[DFT-r2SCAN] tetragonal LuBeF5 (P4/n, tetragonal): atomic volume = 13.6 A^3/atom